orthorhombic ZrV5 intermetallic (Cmmm, No. 65) | DFT (PBEsol) | volume of the conventional unit cell (12 atoms) 172.8 Å³ | volume per atom 14.40 Å³
monoclinic hafnium cobalt nickel silicide (Hf2CoNi3Si4) (Cm, No. 8) | DFT (PBEsol) | volume of the conventional unit cell (Z = 2) 263.7 Å³
InTe (P-6m2) | DFT-LDA | volume of the conventional unit cell (8 atoms) 272.3 Å³ | volume per atom 34.04 Å³
rhombohedral barium thulium oxide (Ba3Tm4O9) (R3, No. 146) | DFT (PBEsol) | volume of the conventional unit cell (hexagonal axes) 767.0 Å³ | number of atoms in the cell 48
W2Mo (Cmmm) | HSE06 hybrid DFT | volume of the conventional unit cell (12 atoms) 188.2 Å³
rhombohedral BaHfBi2 intermetallic (R-3m, No. 166) | optB88-vdW | volume of the conventional unit cell (hexagonal axes, 12 atoms) 408.3 Å³
cubic Ag6SbAsO8 (P23, No. 195) | mBEEF | volume of the conventional unit cell 251.4 Å³ | number of formula units Z 1
monoclinic tin lead aluminum oxide (SnPbAl4O8) (Pm, No. 6) | DFT (PBEsol) | volume of the conventional unit cell (14 atoms) 197.8 Å³ | volume per atom 14.13 Å³
cubic titanium manganese cobalt silicide (TiMnCoSi) (F-43m, No. 216) | r2SCAN meta-GGA | volume of the conventional unit cell (Z = 4) 183.0 Å³
tetragonal TiMnPt6 intermetallic (P4/mmm, No. 123) | r2SCAN meta-GGA | volume of the conventional unit cell (Z = 1) 120.1 Å³ | volume per atom 15.01 Å³
ZrTaMoSi6 (P2) | DFT (PBEsol) | volume of the conventional unit cell (Z = 1) 130.8 Å³
orthorhombic thallium gadolinium zinc sulfide (TlGdZnS3) (Cmcm, No. 63) | r2SCAN+rVV10 | volume of the conventional unit cell (Z = 4) 586.6 Å³ | volume per atom 24.44 Å³
PbS (Pm-3m) | PBEsol+D3 | volume of the conventional unit cell (Z = 1) 44.85 Å³ | volume per atom 22.42 Å³
D019 Co3Pt | r2SCAN+rVV10 | volume of the conventional unit cell (8 atoms) 94.95 Å³
BaInO3 (Pm-3m) | r2SCAN meta-GGA | volume of the conventional unit cell (5 atoms) 75.70 Å³
tetragonal sodium strontium vanadium oxide (Na2SrV4O12) (P4/nbm, No. 125) | r2SCAN meta-GGA | volume of the conventional unit cell 554.0 Å³ | number of atoms in the cell 38